DFT results

| crystal | symmetry | case | functional | result |
|---|---|---|---|---|
| TiRh2Li | No. 123 | on the lattice of TiRh2Zn | LDA (VWN)+SOC | density of states within about 0.2 eV of the Fermi energy 0.449 states/eV per atom; average Fermi velocity 5.306 10⁵ m/s |
| HfS2Cl2 | - | atomically thin sheet | DFT-LDA | IP 6.16 eV |